Calculated properties

Crystal; Functional; Remark; Result
YB4(100)/Cu2GeTe3(010), lattice match 3; r²SCAN+rVV10; -; "work of separation 1.74 J/m^2; smallest cross-interface atomic separation 1.98 angstrom; ΔΦ (YB4 relative to Cu2GeTe3) -0.940 eV"
IrSi(101)/Ba2SnO4(001); r²SCAN+rVV10; this method failed a lab check: work of separation; work of separation 1.31 J/m^2
ScAl3(100)/Hf5Te4(110); r²SCAN+rVV10; -; "work of separation 1.34 J/m^2; smallest cross-interface atomic separation 2.72 angstrom; ΔΦ (ScAl3 relative to Hf5Te4) 1.02 eV"
V2AlC(10-10)/SrTiN2(001); r²SCAN+rVV10; this method failed a lab check: work of separation; work of separation 1.08 J/m^2
P63/mmc Mg(0001) on P63/mmc InSe(0001); r²SCAN+rVV10; this method failed a lab check: work of separation; work of separation 0.30 J/m^2
CuScS2(11-20)/InP(110); r²SCAN+rVV10; -; "work of separation 0.652 J/m^2; smallest cross-interface atomic separation 2.22 angstrom; interface dipole 0.177 eV"
Sc3InN(111)/Ti3SiC2(0001); r²SCAN+rVV10; -; "work of separation 4.63 J/m^2; smallest cross-interface atomic separation 2.17 angstrom; ΔΦ (Sc3InN relative to Ti3SiC2) -0.11 eV"
P42/mnm MgF2(100) on F-43m BN(110); r²SCAN+rVV10; -; "work of separation 0.711 J/m^2; smallest cross-interface atomic separation 1.51 angstrom; interface dipole -2.09 eV"
I4/mmm Bi2O2Se(103) on P63/mmc SrCuAs(0001); r²SCAN+rVV10; -; "work of separation 0.96 J/m^2; smallest cross-interface atomic separation 2.39 angstrom"
Cu2SiS3(010)/Cu2O(110), lattice match 2; r²SCAN+rVV10; -; "work of separation 1.04 J/m^2; smallest cross-interface atomic separation 1.62 angstrom; interface dipole 0.247 eV"
MgAg(111)/CdBr2(0001) [4H polytype]; r²SCAN+rVV10; this method failed a lab check: work of separation; work of separation 0.331 J/m^2
Fm-3m NaCl(100) on Fd-3m Ge(100); r²SCAN+rVV10; -; "work of separation 0.37 J/m^2; smallest cross-interface atomic separation 2.91 angstrom; interface dipole -1.59 eV"